At the DFT-r2SCAN level, Fe₁₁YSi [C2/m, #12] shows a C46 of -3.0 GPa. At the DFT-HSE06 level, clinopyroxene ZnCaGe₂O₆ [C2/c, #15] shows a formation energy of -2.03 eV atom⁻¹. According to r²SCAN+D4, Si₂CN₄ [Aea2, #41] (-0.5% equibiaxial strain in (001)) has a lowest q = 0 optical phonon frequency ν_opt (minus sign if imaginary) of 87.18 1/cm, a mean clamped-ion dielectric constant of 3.349 and a static refractive index n(0) averaged over directions of 1.830. At the DFT-r2SCAN level, CsCl-type ZnPd shows an unscreened Drude plasma frequency ħω_p of 7.41 eV, a −ε_1/ε_2 at 633 nm of 0.87, a solar absorptivity of the opaque material of 29 %, a visible light transmission (VLT) through a 10 nm film of 43 % and an average interband ε₂ between 800 and 2500 nm of 17.